First-principles data

[mTASK] PtAgO2 (P2/m): calculated bandgap = 0.96 eV